Task: estimate the DFT-r2SCAN result for Y3Au3Sb4 (111) (I-43d) (remark: may be polar).
Answer: surface energy σ 0.97 J/m2

Task: estimate the DFT-PBEsol result for AgAs3O6 (P2/m).
Answer: minimum optical phonon frequency ω_min at the Γ point (imaginary modes negative) -192.6 1/cm

Task: estimate the r2SCAN+rVV10 result for indium(III) telluride (Imm2).
Answer: shortest In–Te bond length 2.73 angstrom

Task: estimate the r2SCAN+rVV10 with HSE06 band edges result for a TaO2(100) contact on CuCrO2(11-20) (remark: this method failed a lab check: a barrier's change between two metals on one substrate).
Answer: n-type SBH 1.23 eV and p-type SBH 2.03 eV

Q: What does r2SCAN with HSE06's shift give for Si31.3B8.8O28.2N31.7 glass (remark: a learned potential made the glass)?
A: The calculated band gap energy by the Tauc method is 5.060 eV and the index of refraction at 633 nm is 1.750.

Q: What does r2SCAN+rVV10 give for B20.6Si16.2O63.2 glass (remark: a learned potential made the glass)?
A: The longitudinal wave velocity is 4.78 km/s and the shear wave speed is 2.79 km/s.

Q: What does r2SCAN+rVV10 give for C17H18Br2N2O (C2/c)?
A: The number of 2p electrons per carbon atom in filled states is 2.8, the VBM-referenced center of mass of the occupied C 2p partial DOS is -5.48 eV, the number of 1s electrons per hydrogen atom in filled states is 0.7, the VBM-referenced center of mass of the occupied H 1s partial DOS is -5.83 eV, the number of 2p electrons per oxygen atom in filled states is 4.6 and the VBM-referenced center of mass of the occupied O 2p partial DOS is -3.61 eV.

Q: What does rVV10 give for Zr3S2Se4 (R3) (+2% strain applied along the [0001] axis)?
A: The volume is 25.5 Å³ per atom.

Q: What does r2SCAN with spin–orbit coupling give for strontium disilicide (P4_332) (remark: The undoped crystal's own electrons and holes change the coefficient by 10 μV/K or more up to 10²⁰ per cm³ at 300 K, up to 10²⁰ at 600 K and up to 10²⁰ at 900 K, and the second set's often at heavier doping and lower temperature too. Those values hang on the overlap, and on giving electrons and holes the same relaxation time. r2SCAN can close a real gap. HSE06 gives these bands a gap of 0.05 eV)?
A: The relaxation-time-normalized electrical conductivity of the undoped crystal at room temperature is 10 ×10¹⁸ per Ω m s, the relaxation-time-normalized electrical conductivity of the undoped crystal at 600 K is 20 ×10¹⁸ per Ω m s and the relaxation-time-normalized electrical conductivity of the undoped crystal at 900 K is 28 ×10¹⁸ per Ω m s.

Q: What does HSEsol give for orthorhombic calcium stannate?
A: The C33 is 281 GPa, the C44 is 83.8 GPa and the C66 is 103 GPa.

Task: estimate the DFT-r2SCAN result for CdGaPS (R3m).
Answer: calculated VBM–CBM gap 0.00 eV

Q: What does r2SCAN+U and HSE06 give for BaLa2Fe2O7 (I4/mmm)?
A: The frequency of the strongest IR mode is 309 1/cm, the absolute infrared intensity of the most intense band is 4268 km/mol, the IR intensity summed over all modes is 12453 km/mol and the highest infrared-active longitudinal optical mode frequency is 655 1/cm.

Task: estimate the MACE-MPA-0 (machine-learned potential) result for W3N (P6_322).
Answer: minimum optical phonon frequency ω_min at the Γ point (imaginary modes negative) 29.59 1/cm

Q: What does DFT-r2SCAN give for Mn11Si5 (Pm-3m)?
A: The lattice parameter a is 5.571 angstrom.

Q: What does DFT-r2SCAN give for Ti2MnAl3 (P6_3/mmc)?
A: The D(EF) is 0.42 per eV per atom.

Task: estimate the r2SCAN+rVV10 result for SrPdTe (P-6m2).
Answer: G 27.2 GPa, tensile modulus 71.3 GPa, Poisson ratio (ν) 0.31, calculated density 6.76 g/cm3, modulus of hydrostatic compression 58.7 GPa and universal anisotropic index 0.47

Task: estimate the DFT-r2SCAN result for BaPtSi3 (I4mm).
Answer: shortest Pt–Si bond length 2.46 angstrom and shortest Ba–Si bond length 3.31 angstrom

Task: estimate the DFT-r2SCAN result for LaNi2Al10 (Cmcm).
Answer: 400–700 nm absorption cross section per volume of a sphere in water in the small-particle limit 11 μm²/μm³ and 700–1350 nm absorption cross section per volume of a sphere in water in the small-particle limit 3.1 μm²/μm³

Q: What does SevenNet-l3i5 (machine-learned potential) give for BaTeF6 (C2/m) (keeping the SrTeF6 lattice) (remark: without LO-TO splitting)?
A: The maximum zone-center phonon frequency (no LO-TO splitting) is 490 1/cm.

Task: estimate the DFT-HSE06 result for Pd3Se (Cmcm).
Answer: volume 16.5 Å³ per atom

Q: What does DFT-r2SCAN give for Mg2Ir (Cmcm)?
A: The 400–700 nm absorption cross section per volume of a sphere in water in the small-particle limit is 17 μm²/μm³ and the 700–1350 nm absorption cross section per volume of a sphere in water in the small-particle limit is 4.8 μm²/μm³.

Q: What does DFT-r2SCAN give for InRhF6 (01-12) (R-3)?
A: The E_vac − E_VBM is 7.78 eV.

Task: estimate the PBEsol+SOC result for Mn2CoZnC (P4/mmm).
Answer: mean density of states in a window of roughly ±0.2 eV centred on EF 0.868 states/eV per atom, maximum site-projected spin moment 2.176 μB and largest magnitude of the atomic orbital moment μL 0.084 μB

Task: estimate the r2SCAN+D3(BJ) result for rubidium hexafluorotantalate (Cmme) (under an applied pressure of 2.5 GPa) (remark: doubtful).
Answer: me* 8.89 m0